Simulation summary

formula; symmetry; method; result
6H hexagonal perovskite RbMgCl3; -; r2SCAN+rVV10; "mean force-constant self-term for Rb 21 N/m; mean force-constant self-term for Mg 97 N/m; mean force-constant self-term for Cl 61 N/m"
Ca2ScSbO6; P21/c; DFT-r2SCAN; "mean force-constant self-term for Ca 123 N/m; mean force-constant self-term for Sc 265 N/m; mean force-constant self-term for Sb 607 N/m; mean force-constant self-term for O 199 N/m"
KBe2(BO3)F2; R-3c; DFT-r2SCAN; "mean force-constant self-term for K 33 N/m; mean force-constant self-term for Be 295 N/m; mean force-constant self-term for B 691 N/m; mean force-constant self-term for O 425 N/m; mean force-constant self-term for F 128 N/m"
RbLiCl2; No. 63; r2SCAN+rVV10; "mean force-constant self-term for Rb 34 N/m; mean force-constant self-term for Li 48 N/m; mean force-constant self-term for Cl 46 N/m"
Zn2InSbO6; No. 146; DFT-r2SCAN; "mean force-constant self-term for Zn 148 N/m; mean force-constant self-term for In 266 N/m; mean force-constant self-term for Sb 561 N/m; mean force-constant self-term for O 214 N/m"
Na3NbO4; C2/m; DFT-r2SCAN; "mean force-constant self-term for Na 71 N/m; mean force-constant self-term for Nb 534 N/m; mean force-constant self-term for O 195 N/m"
Cs2HgF4; I4/mmm; DFT-r2SCAN; "mean force-constant self-term for Cs 32 N/m; mean force-constant self-term for Hg 164 N/m; mean force-constant self-term for F 48 N/m"
MgGa2Te4; No. 121; r2SCAN+rVV10; "mean force-constant self-term for Mg 86 N/m; mean force-constant self-term for Ga 119 N/m; mean force-constant self-term for Te 104 N/m"
CsCr5S8; No. 12; DFT-r2SCAN; "mean force-constant self-term for Cs 42 N/m; mean force-constant self-term for Cr 181 N/m; mean force-constant self-term for S 142 N/m"
Fe2TiSi; Fm-3m; DFT-r2SCAN; "mean force-constant self-term for Fe 257 N/m; mean force-constant self-term for Ti 272 N/m; mean force-constant self-term for Si 203 N/m"
La3PdO6; R-3; DFT-r2SCAN; "mean force-constant self-term for La 192 N/m; mean force-constant self-term for Pd 313 N/m; mean force-constant self-term for O 128 N/m"
Cs2CaEuBi2; P-4m2; r2SCAN+rVV10; "mean force-constant self-term for Cs 17 N/m; mean force-constant self-term for Ca 54 N/m; mean force-constant self-term for Eu 69 N/m; mean force-constant self-term for Bi 57 N/m"